We ran DFT-HSE06 on RuLuO₄ (#29) and found that its theoretical minimum vertical gap between the valence and conduction bands is 1.92 eV. We ran r²SCAN+U on VFeF₈ (#4) and found that its theoretical minimum vertical gap between the valence and conduction bands is 3.12 eV.